DFT results

Calculations on BeZnSeTe (R3m) with PBEsol yield a cell volume V (hexagonal axes, Z = 6) of 536.3 Å³. Calculations on BaLaON (P2_1/c) with PBE yield a volume of the conventional unit cell of 323.0 Å³ and a number of formula units Z of 4. With PBEsol+D3, we obtain for Na2CdSTe (P3m1) a unit cell volume of 121.8 Å³ and a number of atoms in the cell of 5. With PBEsol, we obtain for In8Sn3 (C2/m) a cell volume V of 561.3 Å³ and a number of formula units Z of 2. With LDA, we obtain for half-Heusler TiNiGe a unit-cell volume of 171.0 Å³, a number of formula units Z of 4 and a volume per atom of 14.25 Å³. With PBEsol, we obtain for Ga2GeSiO7 (Cm) a unit cell volume (Z = 2) of 242.6 Å³. Calculations on 2H-SnS2 (P-3m1) with vdW-DF-C09 yield a cell volume (Z = 1) of 67.50 Å³ and a volume per atom of 22.50 Å³. With PBE, we obtain for In3PAs2 (Imm2) a unit cell volume of 342.1 Å³, a number of formula units Z of 2 and a volume per atom of 28.51 Å³. Calculations on Li3Al(BO3)2 (P-1) with r2SCAN yield a unit-cell volume of 227.8 Å³ and a number of atoms in the cell of 24. Calculations on Mg4FeRh5 (P4/mmm) with r2SCAN yield a unit cell volume (Z = 1) of 144.5 Å³ and a volume per atom of 14.45 Å³. With r2SCAN, we obtain for YAgSTe (Pmm2) a unit cell volume of 103.6 Å³, a number of formula units Z of 1 and a volume per atom of 25.90 Å³. Calculations on W3Fe4Ga (Pmmm) with r2SCAN yield a cell volume of 107.7 Å³ and a number of atoms in the cell of 8. With r2SCAN+rVV10, we obtain for NiUF6 (R-3) a cell volume V (hexagonal axes) of 336.0 Å³ and a number of atoms in the cell of 24. With LDA, we obtain for α-GeTe (R3m) a conventional cell volume (hexagonal axes) of 152.3 Å³ and a number of atoms in the cell of 6. With MACE-MPA-0 (machine-learned potential), we obtain for V6CoSe2 (P-62m) a unit cell volume (9 atoms) of 118.7 Å³. With r2SCAN+rVV10, we obtain for MnTe2 (Pnnm) a cell volume V of 166.0 Å³ and a number of atoms in the cell of 6. With r2SCAN, we obtain for La2MgRuC (P4/mmm) a volume of the unit cell (Z = 1) of 115.5 Å³. Calculations on Ti13Se8S18 (P-3m1) with r2SCAN+rVV10 yield a unit-cell volume of 783.5 Å³ and a number of atoms in the cell of 39. With PBE, we obtain for Hf3NbO8 (P2/m) a volume of the unit cell (Z = 1) of 152.1 Å³ and a volume per atom of 12.68 Å³. With SevenNet-0 (machine-learned potential), we obtain for NbPtAg3Pd (P1) a conventional cell volume of 202.2 Å³, a number of formula units Z of 2 and a volume per atom of 16.85 Å³. Calculations on YBO3 (yttrium orthoborate) (R-3c) with r2SCAN yield a unit-cell volume (hexagonal axes, 30 atoms) of 356.4 Å³ and a volume per atom of 11.88 Å³. With PET-MAD-S 1.6 (machine-learned potential), we obtain for BaAg2SiO3Se (Cmm2) a cell volume V of 570.6 Å³, a number of atoms in the cell of 32 and a volume per atom of 17.83 Å³. With r2SCAN, we obtain for NaBa2TlI6 (R3) a unit cell volume (hexagonal axes) of 1476 Å³ and a number of atoms in the cell of 30. With r2SCAN, we obtain for V4MoS8 (P6_3/mmc) a cell volume of 431.6 Å³ and a number of atoms in the cell of 26. Calculations on Ca6SiGeO2 (Fm-3m) with BEEF-vdW yield a unit cell volume (40 atoms) of 856.2 Å³ and a volume per atom of 21.41 Å³. Calculations on TiSiO4 (P21) with rigid-ion Morse (force field) yield a unit cell volume of 240.1 Å³, a number of formula units Z of 2 and a volume per atom of 20.01 Å³. With r2SCAN, we obtain for zinc blende indium monophosphide (F-43m) a cell volume (8 atoms) of 206.1 Å³. Calculations on Cs2MoCl5 (P4/mmm) with r2SCAN (remark: not the ground state) yield a unit cell volume (8 atoms) of 279.1 Å³. With r2SCAN+D3, we obtain for La4InSbS9 (P41212) a volume of the conventional unit cell (Z = 8) of 2988 Å³ and a volume per atom of 24.90 Å³. Calculations on SrNi3O4 (P4/mmm) with MACE-MPA-0 (machine-learned potential) yield a unit-cell volume of 116.8 Å³ and a number of atoms in the cell of 8. Calculations on WNbGe2Si2 (Amm2) with PBE yield a volume of the conventional unit cell (Z = 4) of 361.5 Å³ and a volume per atom of 15.06 Å³. Calculations on Ti5Ir3 (Im-3m) with r2SCAN yield a cell volume V of 239.7 Å³ and a number of formula units Z of 2.